First-principles data

[r2SCAN] La4Sb3 (I-43d): transition temperature Tc calculated with μ* set to 0.10 = 3.6 K, transition temperature Tc calculated with μ* set to 0.16 = 1.8 K